compound & space group & case & method & remark & result \\
\hline
AlBAs$_{2}$ & R3m, No. 160 & -2% biaxial strain in the (0001) plane & PET-MAD-S 1.6+D3(BJ) (machine-learned potential) & - & cell volume per atom 17.4 Å3/atom \\
Sc$_{2}$AgAu$_{2}$ & P4/mbm, No. 127 & - & DFT-r2SCAN & - & plasma energy 4.10 eV; RMS Fermi velocity 4.85 ×10⁵ m/s; bulk resistivity × electron mean free path 15.3 ×10⁻¹⁶ Ω m²; minimum plasma frequency 3.73 eV; Drude plasma energy (maximum over directions) 4.75 eV; ρλ product along the best axis 13.0 ×10⁻¹⁶ Ω m² \\
C14H32N2O8P2 & P-1 & - & r2SCAN+rVV10 & - & rigidity modulus 5.9 GPa; modulus of elasticity 15.3 GPa; ν 0.28; mass density 1.38 g/cm^3; K 11.3 GPa; elastic anisotropy index Aᵁ 1.0 \\
Hf9Mo4Ni & P63/mmc & - & DFT-r2SCAN & - & electric field gradient V$_{zz}$ at Ni 7.09 ×10²¹ V/m²; η of the EFG at Ni 0.00; absolute value of the nuclear quadrupole coupling constant of nickel 27.8 MHz; Ni NQR frequency ν$_{NQR}$ (highest line) 13.9 MHz \\
La$_{4}$InGe$_{3}$ & Pmm2, No. 25 & - & DFT-r2SCAN & - & cell volume per atom 28.5 Å3/atom \\
Ba$_{2}$Au$_{7}$Ge & P$\bar{4}$m2, No. 115 & - & DFT-r2SCAN & - & rigidity modulus 9.9 GPa; modulus of elasticity 28.4 GPa; ν 0.44; mass density 11.7 g/cm^3; K 73.1 GPa; elastic anisotropy index Aᵁ 2.0 \\
nitratine (NaNO$_{3}$) & R$\bar{3}$c, No. 167 & holes & r2SCAN + SOC & The holes are so heavy that they may hop rather than move in bands, which the calculation assumes & S at carrier concentration 1e+18 cm⁻³ and T = 600 K 912 μV/K; S at carrier concentration 1e+19 cm⁻³ and T = 600 K 714 μV/K; S at carrier concentration 1e+20 cm⁻³ and T = 600 K 515 μV/K; S at carrier concentration 1e+21 cm⁻³ and T = 600 K 315 μV/K \\
Mo$_{9}$Mn$_{3}$C$_{4}$ & P6$_{3}$/mmc, No. 194 & - & DFT-r2SCAN & - & maximum local magnetic moment 3.39 μ_B; spontaneous magnetization 0.00 T; abs(P(E$_{F}$)) 0.00 %; energy of the lowest non-ferromagnetic order relative to the ferromagnetic state -233 meV per magnetic atom \\
GaAl$_{4}$P$_{5}$ & Imm2, No. 44 & (010)-oriented surface, AlP termination above AlP and GaP & DFT-r2SCAN & - & calculated band gap at the surface 1.58 eV \\
La$_{2}$Te$_{5}$ & Cmcm, No. 63 & - & r2SCAN+rVV10 & - & energy of exfoliation 21.9 meV/Å²; energy per atom required to isolate a layer from the bulk 31 meV per atom; N(E$_{F}$) of the monolayer 0.17 per eV per atom; monolayer WF 5.20 eV; monolayer thickness t (top to bottom atomic plane) 18.83 Å \\
Ba$_{5}$Ge$_{2}$Sb & I4/mcm, No. 140 & - & DFT-r2SCAN & - & Ba 5p PDOS per atom integrated over occupied states 6.0; Ba 5p-band center vs. E$_{F}$ (occupied states) -14.44 eV; Ge 4s PDOS per atom integrated over occupied states 1.7; Ge 4s-band center vs. E$_{F}$ (occupied states) -7.68 eV; Ge 4p PDOS per atom integrated over occupied states 4.0; Ge 4p-band center vs. E$_{F}$ (occupied states) -1.50 eV \\
Tc(10$\bar{1}$0) [P6$_{3}$/mmc] on a HfO$_{2}$(11$\bar{1}$) [P2$_{1}$/c] substrate & - & - & r2SCAN+rVV10 with HSE06 band edges & this method failed a lab check: a barrier's change between two metals on one substrate & electron injection barrier 1.88 eV; hole injection barrier 3.78 eV \\
Hf$_{3}$Ge$_{2}$(110) [P4/mbm] on top of Al$_{2}$TiO$_{5}$(010) [Cmcm] & - & - & r2SCAN+rVV10 & - & shortest nearest-neighbour distance across the interface 2.20 Å; interfacial dipole energy -0.33 eV \\
wurtzite MgSe & P6$_{3}$mc, No. 186 & - & DFT (LDA) & - & cell volume per atom 25.8 Å3/atom \\
InGaAs$_{2}$(100) [P$\bar{4}$m2] [zincblende (110)]/ScTaO$_{4}$(110) [P2/c] interface & - & - & r2SCAN+rVV10 with HSE06 band edges & - & E$_{v}$(InGaAs$_{2}$) - E$_{v}$(ScTaO$_{4}$) 3.39 eV; E$_{c}$(InGaAs$_{2}$) - E$_{c}$(ScTaO$_{4}$) -1.84 eV \\
Ba8Sn2Sb & C2/m & - & DFT-r2SCAN & - & cell volume per atom 47.8 Å3/atom \\